Calculated properties

Boltzmann equation in r2SCAN, with Sr's mass set to 10 gives monoclinic strontium aluminate (temperature: 600, mass of: Sr, mass: 10.0) a directionally averaged κL at 600 K from the r2SCAN phonon BTE with one element's mass altered of 2.62 W/m-K, a largest eigenvalue of κ_lat (r2SCAN, phonon BTE, T = 600 K, one element's mass altered) of 2.87 W/m-K, a lattice thermal conductivity along the least conductive direction at 600 K (BTE, r2SCAN, one element's atomic mass modified) of 2.36 W/m-K, a r2SCAN-BTE phonon thermal conductivity anisotropy factor (highest/lowest direction) at 600 K after changing the atomic mass of one element of 1.21, a r2SCAN BTE isotope-pure κph at T = 600 K, averaged over directions, with one element assigned a different mass of 2.62 W/m-K and a mean relative phonon linewidth at 600 K (BTE, r2SCAN, one element's mass changed) of 4.88 %.